Calculated properties

formula  symmetry  theory  result
La2Pd5PtSi  Cm  r²SCAN  unit cell volume (Z = 2) 336.9 Å³; volume per atom 18.72 Å³
Ga2Al2PSb3  P-4m2  PET-OMAD-S (machine-learned potential)  unit cell volume (8 atoms) 212.0 Å³
AlBiGaP  Pmm2  PBE  unit cell volume 106.3 Å³; number of formula units Z 1
AlO6Sc2Y  R3  LDA  unit cell volume (hexagonal axes) 324.8 Å³; number of atoms in the cell 30
La3AlB  Pm-3m  r²SCAN  unit cell volume 150.0 Å³; number of atoms in the cell 5
antifluorite Na2Se  -  LDA  unit cell volume 294.6 Å³; number of atoms in the cell 12
F4OW  P-1  optB88-vdW  unit cell volume 344.2 Å³; number of formula units Z 4
TaNbMoRh  P4mm  r²SCAN  unit cell volume (Z = 1) 65.16 Å³; volume per atom 16.29 Å³
F2O6Y4  R-3m  r²SCAN  unit cell volume (hexagonal axes, 36 atoms) 481.3 Å³
AlGa5N6  P-6m2  PET-OMat-S+D3(BJ) (machine-learned potential)  unit cell volume 190.1 Å³; number of formula units Z 1
S5SeSr4  Cm  r²SCAN  unit cell volume 527.2 Å³; number of formula units Z 2
Al4Cd2S3Se5  Cm  LDA  unit cell volume 582.5 Å³; number of formula units Z 2
MgRu4Si3  P4/mmm  r²SCAN  unit cell volume 101.6 Å³; number of atoms in the cell 8
O2Si  I4_1/amd  non-SCC DFTB (tight binding)  unit cell volume 98.16 Å³; number of atoms in the cell 12
AsP3  R3  r²SCAN  unit cell volume (hexagonal axes, 12 atoms) 247.9 Å³; volume per atom 20.66 Å³
As3B2In2Sb  Fmm2  r²SCAN  unit cell volume (Z = 4) 693.2 Å³
PmS6Tl3Y2  C2/m  r2SCAN+rVV10  unit cell volume 630.0 Å³; number of atoms in the cell 24
Pd  -  LDA  unit cell volume 56.74 Å³; number of atoms in the cell 4
Cd2MgS2Te2Zn  Cmm2  LDA  unit cell volume 425.7 Å³; number of atoms in the cell 16
Nb6O  C2/m  r²SCAN  unit cell volume (Z = 2) 230.2 Å³; volume per atom 16.44 Å³
Ag5Pt4  I4/mmm  PBEsol  unit cell volume 284.6 Å³; number of formula units Z 2; volume per atom 15.81 Å³
NbO36Ta12Y3  P1  r2SCANh  unit cell volume (Z = 1) 638.6 Å³; volume per atom 12.28 Å³
Nb3Ta4  R-3m  SCAN  unit cell volume (hexagonal axes, 21 atoms) 370.8 Å³; volume per atom 17.66 Å³
Al3BSb4  R3m  LDA  unit cell volume (hexagonal axes) 624.1 Å³; number of formula units Z 3